First-principles data

Task: estimate the DFT-r2SCAN result for Ba1 Mg7 O8 in P-6m2, no. 187.
Answer: electron effective mass 0.31 m_e

Q: What does DFT-PBEsol give for Zn4SeTe2S in Cm (+1.6% uniaxial strain along [001], other dimensions held)?
A: The electron effective mass is 0.10 m_e.

Task: estimate the r²SCAN+rVV10 result for As1 Br4 Li1 in C2/c, no. 15.
Answer: electron effective mass 2.20 m_e

Task: estimate the r²SCAN+U result for Ag1 Mo3 O16 P3 in P-1, no. 2.
Answer: electron effective mass 7.30 m_e

Q: What does r²SCAN+rVV10 give for Bi1 Ga1 Se3 in Ama2, no. 40?
A: The electron effective mass is 0.26 m_e.

Q: What does r²SCAN+rVV10 give for YbOBr (ytterbium oxybromide) in P4/nmm, no. 129?
A: The electron effective mass is 7.30 m_e.

Q: What does DFT-r2SCAN give for Ca3 Ce1 N6 Pu2 in C2/m, no. 12?
A: The electron effective mass is 8.60 m_e.

Q: What does DFT (LDA) give for HgV2O6 (mercury(II) metavanadate) in Amm2, no. 38?
A: The electron effective mass is 0.95 m_e.

Task: estimate the DFT-PBEsol result for Al4 Ga2 Lu1 P7 in Imm2, no. 44 (at a pressure of 0.5 GPa).
Answer: electron effective mass 2.11 m_e

Task: estimate the DFT-HSE06 result for In2AlP2As in P3m1 (+0.8% biaxial strain in the (0001) plane).
Answer: electron effective mass 0.10 m_e

Q: What does DFT-r2SCAN give for Ba4 F10 Na1 in C2/m, no. 12?
A: The electron effective mass is 5.20 m_e.

Q: What does HSE06+D3(BJ) give for C16H22N2O4S in P1, no. 1 (at a pressure of 2 GPa)?
A: The electron effective mass is 0.94 m_e.